DFT results

Crystal	Space group	System	lab value	Theory	Remark	Result
Zn2TeSe	I-42d	electrons	-	r2SCAN + spin-orbit coupling	-	thermopower at 900 K for a doping level of 1e+18 cm⁻³ -372 uV/K; thermopower at 900 K for a doping level of 1e+19 cm⁻³ -188 uV/K; thermopower at 900 K for a doping level of 1e+20 cm⁻³ -81 uV/K
tetragonal Cr3Al4(101)	I4/mmm, tetragonal	terminated by Al over Cr and Al	-	r2SCAN meta-GGA	-	outward relaxation of surface Al atoms relative to the slab center 0.08 Å
cubic Sc6Ru7Ga16	Fm-3m, cubic	-	-	r2SCAN meta-GGA	-	imaginary part of the dielectric constant due to interband transitions at 0.5 eV 61; imaginary part of the dielectric constant due to interband transitions at 0.75 eV 59; imaginary part of the dielectric constant due to interband transitions at 1 eV 47; imaginary part of the dielectric constant due to interband transitions at 1.25 eV 31; imaginary part of the dielectric constant due to interband transitions at 1.5 eV 23; imaginary part of the dielectric constant due to interband transitions at 2 eV 18
cubic CrSbS	P2_13, cubic	-	-	r2SCAN meta-GGA	-	bulk modulus B 82 GPa
SrCo2Ga2	I4/mmm	-	-	r2SCAN meta-GGA	-	N_4d(EF) of Sr in states/(eV·Sr atom) 0.051; N_3d(EF) of Co in states/(eV·Co atom) 0.11; N_4s(EF) of Ga in states/(eV·Ga atom) 0.003; N_4p(EF) of Ga in states/(eV·Ga atom) 0.075
tetragonal Li2AgSn2	I4_1/amd, tetragonal	-	-	r2SCAN + spin-orbit coupling	The undoped crystal's own electrons and holes change the coefficient by 10 μV/K or more up to 10²¹ per cm³ at 300 K, up to 10²¹ at 600 K and up to 10²¹ at 900 K, and the second set's often at heavier doping and lower temperature too. Those values hang on the overlap, and on giving electrons and holes the same relaxation time. r2SCAN can close a real gap	Seebeck coefficient S of the undoped material at 600 K 10 uV/K; Seebeck coefficient S of the undoped material at 900 K 14 uV/K
Y6RhAg5	Cmmm	-	-	r2SCAN meta-GGA	-	colour parameter L* 70; a* coordinate in CIELAB color space 6; color parameter b* 8; chroma C* 10
NaGdTe4	P4/nbm	155Gd Mössbauer spectrum	-	r2SCAN+rVV10	-	isomer shift δ at the Gd site referred to a source embedded in SmPd3 0.61 mm/s; nuclear quadrupole coupling constant of gadolinium 1.31 mm/s; principal component of the electric field gradient at the gadolinium site 2.98 ×10²¹ V/m²; ηQ(Gd) 0.01
orthorhombic BaCaMgAs2	Cmc2_1, orthorhombic	-	-	r2SCAN+rVV10	-	computed band gap 0.97 eV
tetragonal Ba3Lu2O6	I4/mmm, tetragonal	-	-	an optimally tuned hybrid (PBE-based)	-	tuned short-range exact-exchange mixing parameter 25.5 %; Wannier spread Ω of the orbital used for tuning 1.54 Å²
tetragonal YCoSi	P4/nmm, tetragonal	-	-	r2SCAN meta-GGA	-	magnetization M 0.00 μ_B/atom
ilmenite-type LiTaO3	R-3, rhombohedral	-	-	r2SCAN meta-GGA	-	mean on-site force constant Φii of Li 31 N/m; mean on-site force constant Φii of Ta 585 N/m; mean on-site force constant Φii of O 239 N/m
tetragonal PdCu3Zn4	I4/mmm, tetragonal	-	-	r2SCAN meta-GGA	-	shear modulus μ 43.0 GPa; Young's modulus 117 GPa; Poisson's ratio σ 0.36; calculated density 9.00 g/cc; hydrostatic bulk modulus 140 GPa; universal elastic anisotropy index 5.9
monoclinic Mg3TeSe2	Cc, monoclinic	vanadium-on-magnesium substitution, Wyckoff position 4a (0.03, 0.41, 0.02)	-	r2SCAN+rVV10 with HSE06 band edges	-	unpaired electron count at charge +1 2; unpaired electron count at charge 0 3; unpaired electron count at charge -1 4
tetragonal Mg5Si3(112)	I4/mcm, tetragonal	-	-	GGA-PBEsol	-	work function 3.36 eV
cubic Mg4TiSiO8	F-43m, cubic	-	-	GGA-PBEsol	-	cell volume per atom 10.0 Å3/atom
O3-NaScO2	-	electrons in the conduction band	-	HSE06 + spin-orbit coupling	-	thermopower at 600 K for a doping level of 1e+18 cm⁻³ -704 uV/K; thermopower at 600 K for a doping level of 1e+19 cm⁻³ -506 uV/K; thermopower at 600 K for a doping level of 1e+20 cm⁻³ -310 uV/K; thermopower at 600 K for a doping level of 1e+21 cm⁻³ -135 uV/K
orthorhombic MgHf2O5	Cmcm, orthorhombic	-	-	r2SCAN meta-GGA	-	orientationally averaged static dielectric constant ε(0) 11.4; mean polar optical phonon energy 79 meV; average phonon energy 45 meV
Ca2MgWO6	P21/c	O vacancy, site 4e at 0.26 0.72 0.45	-	r2SCAN with HSE06 band edges	further charges may be stable	zero-phonon line energy E_ZPL for capture of a hole by the defect with charge +1 3.65 eV; mean phonon energy of the q → q + 1 hole-capture transition with q = +1 56 meV; emission peak energy for radiative hole capture in charge state +1 2.41 eV
cubic V2MoFe(111)	Fm-3m, cubic	terminated by Fe over V and, on the other side, terminated by V over Mo	-	r2SCAN meta-GGA	-	avg. surface energy γs 2.96 J/m2; half the trace of the mean surface stress tensor (tensile positive) 0.6 N/m
Y2SiO5	Pnma	-	Y2SiO5 (X2, C2/c): bulk modulus 108 GPa (ceramic)	r2SCAN meta-GGA	-	bulk modulus B 161 GPa
Hg2Zn3S2Te3	R3m	-	-	HSE06 hybrid DFT	-	formation energy -0.50 eV atom⁻¹
C34H28CoN4O10	P-1	-	-	r2SCAN+rVV10	-	fully spin-polarised energy range at the top of the valence band 0.25 eV; CBM offset between the two spin channels 0.00 eV
Bi3SbTe6	R-3m	-	-	r2SCAN + spin-orbit coupling	The undoped crystal's own electrons and holes change the coefficient by 10 μV/K or more up to 10¹⁹ per cm³ at 300 K, up to 10²⁰ at 600 K and up to 10²⁰ at 900 K, and the second set's often at heavier doping and lower temperature too. Those values hang on the gap, and on giving electrons and holes the same relaxation time. r2SCAN usually makes a gap too narrow. HSE06 gives these bands a gap of 0.12 eV	Seebeck coefficient S of the undoped material at 300 K 75 uV/K; Seebeck coefficient S of the undoped material at 600 K 29 uV/K; Seebeck coefficient S of the undoped material at 900 K 10 uV/K
tetragonal NdPaC2(100)	I4_1/amd, tetragonal	-	-	r2SCAN meta-GGA	4f levels left out	valence band maximum below the vacuum level 2.83 eV
rhombohedral Ag6SeF12	R-3, rhombohedral	-	-	HSE06 hybrid DFT	-	largest absolute integrated magnetization in any Ag atomic sphere 0.22 μ_B
hexagonal Ga2TeSe	P-6m2, hexagonal	uniaxial strain ∥ [11-20]: -2.4%	-	vdW-DF2	without LO-TO splitting	highest Γ-point phonon frequency 261 1/cm
orthorhombic NaPdAuO4	Imma, orthorhombic	-	-	r2SCAN meta-GGA	-	E_hull 87 meV per atom; atomisation energy per atom 3.49 eV atom⁻¹; calculated density 6.98 g/cc; formation energy with SOC -0.647 eV atom⁻¹
Mg3NbN3F	R3m	-	-	r2SCAN meta-GGA	only rough, in a semimetal	plasma frequency anisotropy ωp,mid/ωp,max along the principal axes 0.91
cubic K3Mo4O12	Im-3m, cubic	-	-	r2SCAN meta-GGA	-	shear modulus μ 133 GPa; Young's modulus 331 GPa
Co2Ni7Pt2	C2/m	-	-	r2SCAN meta-GGA	-	N_3d(EF) of Co in states/(eV·Co atom) 0.93; N_3d(EF) of Ni in states/(eV·Ni atom) 1.10; N_5d(EF) of Pt in states/(eV·Pt atom) 0.61
trigonal La2PdPt3In2	P3m1, trigonal	-	-	r2SCAN meta-GGA	-	N_5d(EF) of La in states/(eV·La atom) 0.52; N_4f(EF) of La in states/(eV·La atom) 0.071; N_4d(EF) of Pd in states/(eV·Pd atom) 0.14; N_5d(EF) of Pt in states/(eV·Pt atom) 0.17; N_5s(EF) of In in states/(eV·In atom) 0.052; N_5p(EF) of In in states/(eV·In atom) 0.62